Formula  Symmetry  Theory  Mixing energy relative to In3Al2N4As and In3Al2P4As in the R3m structure [meV atom⁻¹]
In3Al2P2N2As  Pm  PBEsol  95.64